Simulation summary

According to r2SCAN+rVV10 with HSE06 band edges, V_S in TlSbP₂S₆ in P2₁ (site 2a at 0.09 0.7 0.23) has a (2+/1+) double donor level above the valence band of 0.63 eV, a (2+/1+) double donor level below the conduction band of 2.00 eV, a (1+/0) donor level above the valence band of 0.66 eV, a (1+/0) donor level below the conduction band of 1.98 eV, a (0/1-) acceptor level above the valence band of 2.11 eV and a (0/1-) acceptor level below the conduction band of 0.52 eV. According to r²SCAN, RuPt₅ in P4/mmm has an orbital-resolved DOS at EF for Ru 4d (eV⁻¹ per Ru atom) of 1.53 and an orbital-resolved DOS at EF for Pt 5d (eV⁻¹ per Pt atom) of 1.22. According to r²SCAN, Hf₂MnCo₅B₂ in P4/mbm has a shear modulus of elasticity of 134 GPa, a modulus of elasticity in tension of 333 GPa, a Poisson's ratio of 0.24, a density of 10.7 g/cm³, a modulus of hydrostatic compression of 215 GPa and a Ranganathan–Ostoja-Starzewski anisotropy index of 0.11. According to r2SCAN+SOC, c-Na₃SbS₄ has a bandgap (r2SCAN, SOC included) of 2.42 eV.